Crystal; Space group; Method; Result
orthorhombic Al₂In₃P₅; Imm2; DFT (r2SCAN); "conventional cell volume 469.6 Å³; number of formula units Z 2"
HfZrTiO6; P3m1; DFT (r2SCAN); conventional cell volume (Z = 1) 92.72 Å³